Formula & Symmetry & System & Method & Remark & Result \\
\hline
CuGa$_{2}$/AlGaSb$_{2}$(001) metal-semiconductor junction & - & - & r²SCAN with HSE06 band edges & this method failed its lab check & Schottky barrier height for electrons 0.59 eV; Schottky barrier height for holes 0.26 eV \\
SrCa$_{4}$S$_{5}$ & C2/m, no. 12 & neutral Li interstitial (Li$_\text{i}$), vs. pure elements, 30 atoms/cell & HSE06 hybrid DFT & doubtful: it includes the strain energy of another functional's geometry & formation energy E$_{f}$ 1.34 eV \\